Simulation summary

According to r²SCAN-L, Li₂Be₅P₄ (P4̄2m) (element: P) has a ⟨σ_iso⟩ of ³¹P of 766 ppm and a spread in σ_iso(³¹P) between sites of 0 ppm.